Computed values

1. Lu2IrCo (space group P4/mmm, no. 123): CHGNet 0.3.0 (machine-learned potential) conventional cell volume (Z = 1) 73.10 Å³
2. HfTa2C3 (space group I4/mmm): PBEsol unit cell volume 135.9 Å³, number of atoms in the cell 12
3. MnNiP (space group P-62m): PET-OMat-S (machine-learned potential) unit cell volume 101.9 Å³, number of atoms in the cell 9
4. MgLu2GeO6 (space group R3): SevenNet-0+D3(BJ) (machine-learned potential) unit cell volume (hexagonal axes, 30 atoms) 335.4 Å³
5. Cs4Na2Cu5AlF24 (space group P-1, no. 2): r2SCAN+U volume of the conventional unit cell 543.2 Å³, number of formula units Z 1, volume per atom 15.09 Å³
6. CuGaBr4 (space group P-42c, no. 112): r2SCAN+rVV10 unit-cell volume (12 atoms) 335.0 Å³
7. VSbO5 (space group P4/nmm, no. 129): PET-OMat-S+D3(BJ) (machine-learned potential) unit cell volume (Z = 2) 191.0 Å³, volume per atom 13.64 Å³
8. L12 ScPd3 (space group Pm-3m): r2SCAN conventional cell volume 62.75 Å³, number of atoms in the cell 4, volume per atom 15.69 Å³
9. ordered Cs1.5Rb0.5NiBi2 (space group Amm2, no. 38): r2SCAN cell volume (20 atoms) 777.0 Å³
10. Ra2NpS4 (space group Pbam, no. 55): r2SCAN+rVV10 cell volume V 433.0 Å³, number of atoms in the cell 14
11. LaAc3Al4O12 (space group R-3m, no. 166): r2SCAN conventional cell volume (hexagonal axes, 60 atoms) 681.6 Å³, volume per atom 11.36 Å³
12. KBa4Bi3O (space group I4/mcm, no. 140): r2SCAN unit cell volume (36 atoms) 1383 Å³
13. Mg2Be3S2Se3 (space group R3m): PBEsol unit cell volume (hexagonal axes, 30 atoms) 571.5 Å³, volume per atom 19.05 Å³
14. U3Hf4P8 (space group R-3m, no. 166): r2SCAN volume of the conventional unit cell (hexagonal axes) 941.9 Å³, number of formula units Z 3
15. MgZnGa (space group P63/mmc, no. 194): HSEsol volume of the conventional unit cell 104.5 Å³, number of atoms in the cell 6, volume per atom 17.41 Å³
16. KLuSe2 (space group R-3m): r2SCAN+rVV10 volume of the unit cell (hexagonal axes) 328.1 Å³, number of atoms in the cell 12, volume per atom 27.34 Å³
17. Ni (space group Fm-3m): WC cell volume V 41.93 Å³, number of atoms in the cell 4
18. W5TaMo3 (space group Imm2, no. 44): MACE-MPA-0 (machine-learned potential) unit cell volume 290.7 Å³, number of atoms in the cell 18
19. HfNb2Si2C5 (space group R3m, no. 160): r2SCAN+SOC volume of the unit cell (hexagonal axes) 390.4 Å³, number of atoms in the cell 30
20. InAl2P3 (space group P3m1, no. 156): PBE unit-cell volume 135.5 Å³, number of atoms in the cell 6, volume per atom 22.58 Å³
21. WO2 (space group Fm-3m): r2SCAN cell volume 117.9 Å³, number of formula units Z 4
22. Co4NiCu (space group P-6, no. 174): PET-OMat-S (machine-learned potential) unit cell volume (6 atoms) 65.80 Å³
23. Al2MoO6 (space group I41/amd): r2SCAN unit cell volume (72 atoms) 784.8 Å³
24. InGe (space group P4/mmm, no. 123): r2SCAN unit cell volume (2 atoms) 44.62 Å³, volume per atom 22.31 Å³
25. Cr3Si (space group Pm-3n): PBEsol cell volume V 89.03 Å³, number of atoms in the cell 8
26. Cr4Mg2CAs (space group P-3m1, no. 164): PET-OMat-S (machine-learned potential) unit-cell volume (Z = 1) 109.6 Å³
27. CsBa2I5 (space group P21/c, no. 14): r2SCAN+rVV10 conventional cell volume (32 atoms) 1436 Å³
28. Sc2LiAgTe4 (space group Ima2, no. 46): HSE06 unit-cell volume 853.1 Å³, number of atoms in the cell 32, volume per atom 26.66 Å³
29. Ba2BiNbO6 (space group I4/m, no. 87): r2SCAN unit cell volume (Z = 2) 315.2 Å³
30. ZnO2 (space group Pa-3): PET-MAD-S 1.6+D3(BJ) (machine-learned potential) conventional cell volume (12 atoms) 114.9 Å³
31. TbScSe2 (space group R-3m, no. 166): r2SCAN unit-cell volume (hexagonal axes, Z = 3) 265.7 Å³
32. ZnLaNi2As2 (space group P-3m1, no. 164): PBEsol cell volume 98.14 Å³, number of formula units Z 1